DFT results

Crystal  Symmetry  Theory  Total spin moment [μB/formula unit]
Pt6Cu2B  Fm-3m  PBE  0.00